Simulation summary

Formula  Space group  Functional  Result
TiV₂Au  F4̄3m  SevenNet-0 (machine-learned potential)  unit cell volume 247.3 Å³; number of formula units Z 4
BaPt2Ge2  C2/m  r2SCAN  unit cell volume 231.7 Å³; number of formula units Z 2; volume per atom 23.17 Å³
PbZrO3  P4mm  PBE  unit cell volume 75.40 Å³; number of atoms in the cell 5; volume per atom 15.08 Å³
Hg₄ZnCd₅S₆Te₄  Cm  Stillinger-Weber (force field)  unit cell volume (40 atoms) 1107 Å³
NaCrW₂O₈  P2/c  r2SCAN+U  unit cell volume (Z = 2) 278.4 Å³
SbPSSe₂  Cm  r2SCAN+D3(BJ)  unit cell volume 503.3 Å³; number of formula units Z 4
CaPbO3  Pnma  PBEsol  unit cell volume 272.7 Å³; number of atoms in the cell 20; volume per atom 13.64 Å³
ordered CdS₀.₅Se₀.₅  P4/mmm  rSCAN  unit cell volume 86.91 Å³; number of atoms in the cell 4; volume per atom 21.73 Å³
YGa₄AlN₆  P3m1  LAK  unit cell volume 151.1 Å³; number of atoms in the cell 12
Cu₂NiSn  Fm3̄m  BEEF-vdW  unit cell volume 229.9 Å³; number of formula units Z 4
Ga₄BPAs₄  Imm2  r2SCAN  unit cell volume 405.9 Å³; number of formula units Z 2
Sr₂CdPAs  Cmc2₁  PET-MAD-S 1.6+D3(BJ) (machine-learned potential)  unit cell volume 546.7 Å³; number of formula units Z 4
BaCr(CO₃)₂  I4/m  r2SCAN+U  unit cell volume 577.2 Å³; number of atoms in the cell 40
SrW₂O₇  P1  r2SCAN  unit cell volume 1165 Å³; number of formula units Z 8; volume per atom 14.56 Å³
Cu5Co7  P3m1  PBEsol  unit cell volume (12 atoms) 129.1 Å³; volume per atom 10.76 Å³
Na₃Tm₅Ag₂Te₁₀  P3̄m1  HSEsol  unit cell volume (20 atoms) 601.0 Å³; volume per atom 30.05 Å³
MnFePtNi  P4mm  MACE-MPA-0 (machine-learned potential)  unit cell volume (Z = 1) 53.96 Å³
BVO  I4̄2m  r2SCAN  unit cell volume 164.0 Å³; number of formula units Z 2; volume per atom 13.67 Å³
Ge₅Se₄S  C2/m  r2SCAN  unit cell volume 433.8 Å³; number of formula units Z 2; volume per atom 21.69 Å³
Fe₆In₂N  Fm3̄m  PBEsol  unit cell volume (Z = 4) 424.6 Å³
LiAg₅Pb₂  Pm  PET-MAD-S 1.6 (machine-learned potential)  unit cell volume 158.1 Å³; number of formula units Z 1
CdInAsTe  Pmc2₁  r2SCAN+rVV10  unit cell volume 498.2 Å³; number of atoms in the cell 16; volume per atom 31.14 Å³
ScZrRuRh  F-43m  AM05  unit cell volume (16 atoms) 264.1 Å³; volume per atom 16.51 Å³
Sc₄As₃Se  Cmmm  r2SCAN  unit cell volume (Z = 2) 327.2 Å³
Cs₄CaPb₃Br₁₂  Im3̄m  MACE-MPA-0 (machine-learned potential)  unit cell volume 1698 Å³; number of formula units Z 2
Cd2ZnSe3  Cc  SevenNet-0 (machine-learned potential)  unit cell volume (Z = 4) 664.4 Å³; volume per atom 27.68 Å³
Ta₂₄W₇Fe  Fmmm  r2SCAN  unit cell volume 2213 Å³; number of atoms in the cell 128
ZrCoZn  Cmcm  r2SCAN  unit cell volume (12 atoms) 182.4 Å³
Sr2PtIrN2  Pmmm  r2SCAN  unit cell volume (Z = 1) 112.1 Å³
PbCl2-type barium iodide  -  PET-OMAD-S (machine-learned potential)  unit cell volume (Z = 4) 486.5 Å³
SrWO₂Se  P4/mmm  LDA  unit cell volume (5 atoms) 81.09 Å³; volume per atom 16.22 Å³
Pb₂TeS  P4/mmm  PBE  unit cell volume 127.3 Å³; number of formula units Z 1